DFT results

compound; symmetry; method; result
cubic FrKLaAgCl₆; F4̄3m, No. 216; GGA-PBEsol; volume of the conventional unit cell (Z = 4) 1258 Å³
monoclinic NaLiGaSbS₄; P2/m, No. 10; r2SCAN meta-GGA; "volume of the conventional unit cell 155.1 Å³; number of atoms in the cell 8; volume per atom 19.38 Å³"
cubic Mg₃HgTe₄; P4̄3m, No. 215; optB88-vdW; "volume of the conventional unit cell 279.7 Å³; number of atoms in the cell 8"
monoclinic Ag₂HfBr₄Cl₂; C2/m, No. 12; r²SCAN+rVV10; "volume of the conventional unit cell (Z = 2) 493.1 Å³; volume per atom 27.39 Å³"